DFT (r2SCAN) gives tetragonal AgS8Y5 in I-4 a largest effective e_31 of a substrate-clamped film of 0.75 C m⁻² and a maximum energy harvesting figure of merit of 2.6 GPa.